crystal  space group  system  functional  result
tetragonal Ba₃EuBr₈  I4/mmm, no. 139  Eu-151 Moessbauer spectrometry  r2SCAN+rVV10  isomer shift at Eu nuclei (EuF₃ standard) -15.2 mm/s; Eu quadrupole interaction eQV_zz 0.03 mm/s; zz component of the Eu electric-field-gradient tensor in its principal axis system 0.022 ×10²¹ V/m²; asymmetry parameter η of the Eu EFG tensor 0.00
monoclinic CaEu₂MoO₆  P2₁/c, no. 14  Eu-151 Moessbauer spectrometry  r2SCAN  isomer shift at Eu nuclei (EuF₃ standard) -8.3 mm/s
monoclinic Eu₂Sn₃O₈  C2/m, no. 12  Eu-151 Moessbauer spectrometry  r2SCAN  isomer shift at Eu nuclei (EuF₃ standard) -10.0 mm/s; Eu quadrupole interaction eQV_zz -12.95 mm/s; zz component of the Eu electric-field-gradient tensor in its principal axis system -10.3 ×10²¹ V/m²; asymmetry parameter η of the Eu EFG tensor 0.17
EuRu4B4  I41/acd  151Eu Mössbauer spectrum  r2SCAN  isomer shift at Eu nuclei (EuF₃ standard) -3.2 mm/s
monoclinic NH₄Eu(SO₄)₂  P2₁/c, no. 14  Eu-151 Moessbauer spectrometry  r2SCAN+rVV10  isomer shift at Eu nuclei (EuF₃ standard) -0.1 mm/s
monoclinic Eu(NO₃)₃  P2₁/c, no. 14  Eu-151 Moessbauer spectrometry  r2SCAN+rVV10  isomer shift at Eu nuclei (EuF₃ standard) -0.5 mm/s